r2SCAN run on Cd₅SSe₃Te [R3m, rhombohedral], at 2 GPa (remark: without LO-TO splitting) finished: top zone-centre optical mode = 287 1/cm
r²SCAN+rVV10 run on SnHgRb₂Te₄ [I4̄2m, tetragonal] (remark: without LO-TO splitting) finished: top zone-centre optical mode = 189 1/cm